First-principles data

Within r2SCAN, ScZr2Ni [Cmcm] is found to have a mean Bader basin volume (Sc) of 12.9 Å³, a mean Bader basin volume (Zr) of 22.2 Å³ and a mean Bader basin volume (Ni) of 22.2 Å³.